## Rb4NpF10 (I4/m)
r2SCAN+U results
E_f: -3.06 eV/atom

## CsFe2As2 (I4/mmm)
optB88-vdW results
remark: doubtful: it includes the strain energy of another functional's geometry
E_f: -0.33 eV/atom

## GaAl3AsSb3 (P3m1)
PET-OMAD-S (machine-learned potential) results
E_f: -0.14 eV/atom

## Pd3PtSn4 (Pm)
DFT-LDA results
remark: doubtful: it includes the strain energy of another functional's geometry
E_f: -0.58 eV/atom

## KInTe (Pnma)
r²SCAN results
E_f: -0.74 eV/atom

## V15MoFe4 (P4/mmm)
r²SCAN results
E_f: -0.06 eV/atom

## Ta10CoIr (C2/m)
r²SCAN results
E_f: -0.15 eV/atom

## Ti10O13 (C2/m)
r2SCAN+U results
E_f: -2.92 eV/atom

## spinel CdCr2S4 (Fd-3m)
r²SCAN results
E_f: -1.01 eV/atom

## CaNb3O8 (Cm)
MACE-MPA-0 (machine-learned potential) results
E_f: -2.82 eV/atom

## Mg2NiCu3 (R-3m)
GGA-PBEsol results
E_f: -0.15 eV/atom

## MgB4 (Pnma)
PET-OMat (a learned potential that was trained on PBE), at its own relaxed structure and not DFT's results
E_f: -0.10 eV/atom
experimental value: formation enthalpy = -105.1 kJ/mol (298 K)